r²SCAN gives AcAs2Ni2 (#139) a volume of the unit cell (10 atoms) of 186.9 Å³.

r²SCAN gives CoNiSi3V (#160) a volume of the unit cell (hexagonal axes, Z = 3) of 233.2 Å³.